Simulation summary

Within hybrid DFT (HSE06), Ga2S2Se in Cc is found to have a unit cell volume of 472.9 Å³, a number of formula units Z of 4 and a volume per atom of 23.65 Å³.
Within DFT (r2SCAN), bcc Na is found to have a conventional cell volume (2 atoms) of 75.39 Å³.
Within PET-OMAD-S (machine-learned potential), AsIn3P2 in C2 is found to have a unit cell volume of 631.4 Å³ and a number of formula units Z of 4.
Within DFT (PBEsol), InO3Sc in R32 is found to have a unit-cell volume (hexagonal axes, Z = 6) of 364.6 Å³.
BF4K in F-43m was studied in hybrid DFT (HSE06), where its conventional cell volume (24 atoms) equals 762.7 Å³.
Within hybrid DFT (HSE06), beta-N4Si3 is found to have a unit cell volume of 145.2 Å³ and a number of atoms in the cell of 14.
Within DFT (PBE), YCu2PS2 in I4/mmm is found to have a cell volume V of 250.8 Å³ and a number of formula units Z of 2.
Cs2MoO4 in Cm was studied in DFT (r2SCAN), where its unit cell volume equals 328.0 Å³, its number of atoms in the cell equals 14 and its volume per atom equals 23.43 Å³.
STeZn2 in P3m1 was studied in Stillinger-Weber (force field), where its cell volume V equals 97.11 Å³ and its number of formula units Z equals 1.
Within MACE-MPA-0 (machine-learned potential), GeHfO8Ti2 in Immm is found to have a unit cell volume (24 atoms) of 262.9 Å³.
Within r²SCANh, Na2Ni7O14 in P-1 is found to have a volume of the unit cell (Z = 1) of 264.3 Å³.
Fe2IrSc6 in Immm was studied in DFT (r2SCAN), where its unit cell volume (Z = 4) equals 696.2 Å³.
Al6NbTi in C2/m was studied in DFT (r2SCAN), where its unit cell volume (16 atoms) equals 251.4 Å³.
Within MACE-MPA-0 (machine-learned potential), Li8GeO6 in P63cm is found to have a volume of the unit cell (30 atoms) of 292.4 Å³.
BeZnSi2P4 in Ama2 was studied in PET-OMat-S (machine-learned potential), where its volume of the conventional unit cell equals 581.3 Å³ and its number of formula units Z equals 4.
Within PET-OMAD-S (machine-learned potential), ordered Ga0.4Al0.6N in R3m is found to have a volume of the conventional unit cell (hexagonal axes) of 325.4 Å³, a number of atoms in the cell of 30 and a volume per atom of 10.85 Å³.
Within WC, SnSi7 in Amm2 is found to have a cell volume of 346.4 Å³ and a number of formula units Z of 2.
Ca4HfZr3S12 in Pm was studied in DFT (PBEsol), where its unit cell volume equals 417.8 Å³ and its number of atoms in the cell equals 20.
Within DFT (PBEsol), Ba3NiRu2Ir3As6 in F222 is found to have a cell volume V (Z = 4) of 1237 Å³.
Within DFT (r2SCAN), CsCl-type BrCs in Pm-3m is found to have a unit cell volume (Z = 1) of 80.99 Å³.
Within DFT (PBE), N3Nb2Re2 in P6_3/mmc is found to have a unit cell volume of 157.1 Å³ and a number of formula units Z of 2.
Within GFN1-xTB (tight binding), CoNiSi4 in P4/mmm is found to have a volume of the unit cell of 84.97 Å³ and a number of atoms in the cell of 6.
As4Ga2In5P3 in R3m was studied in PET-MAD-S 1.6 (machine-learned potential), where its unit cell volume (hexagonal axes) equals 1078 Å³, its number of formula units Z equals 3 and its volume per atom equals 25.68 Å³.
GeN2Zn in R3m was studied in revPBE+D3(BJ), where its unit-cell volume (hexagonal axes) equals 139.8 Å³ and its number of formula units Z equals 3.